Compound & Symmetry & Functional & Bulk layer spacing d [Å] & Minimum interlayer atom–atom distance [Å] \\
\hline
ordered Sr1.5Ca0.5Pd & C2/m & r2SCAN+rVV10 & 7.69 & 4.11 \\